First-principles data

Sc2Te3O9 [P63/m, No. 176] | HSE06 | calculated direct band gap 5.20 eV | calculated band-gap energy (incl. SOC) 5.18 eV | calculated minimum direct band gap with spin-orbit coupling 5.18 eV
Au4Cs7At [Cm, No. 8] | r2SCAN | Cs 5p PDOS per atom integrated over occupied states 6.0 | centre of gravity of the occupied Cs 5p states with respect to the Fermi energy -10.89 eV | Au 5d PDOS per atom integrated over occupied states 9.9 | centre of gravity of the occupied Au 5d states with respect to the Fermi energy -4.22 eV | At 6p PDOS per atom integrated over occupied states 5.7 | centre of gravity of the occupied At 6p states with respect to the Fermi energy -4.10 eV
Er2Ba3P4S16 [Pbcn, No. 60] | revPBE+D3 (remark: 4f levels left out) | calculated direct band gap 2.33 eV
CrInMgO4 [P4122, No. 91] | HSE06 | calculated bandgap energy 4.13 eV
Ga2Cu2CaBa [P-3m1, No. 164] | r2SCAN | B_0 49 GPa
Bi4InPd15 [P4/mmm, No. 123] | r2SCAN | real relative permittivity (n² − k²) at 633 nm -9.2 | ε_2 at 633 nm 37
YO2 [P-1, No. 2], at 300 kelvin | r2SCAN | lattice thermal conductivity κ_L 5.9 W/m-K | lattice thermal conductivity κ_l in the absence of isotopic disorder 5.9 W/m-K | κ_ph with boundary scattering for 100 nm grains 4.1 W/m-K | thermal diffusivity of the lattice 2.4 mm²/s | volumetric specific heat at constant volume 2.46 MJ/(m³ K) | anharmonic phonon linewidth as a percentage of phonon frequency (weighted by heat capacity) 3.6
Ga3Pd2Y2 [C2/m, No. 12] | r2SCAN | electric field gradient V_zz at Y -2.56 ×10²¹ V/m² | EFG asymmetry parameter η at the Y site 0.82 | electric field gradient V_zz at Pd -4.65 ×10²¹ V/m² | EFG asymmetry parameter η at the Pd site 0.99 | magnitude of C_Q(Pd) 74.2 MHz | frequency of the uppermost Pd NQR line 19.7 MHz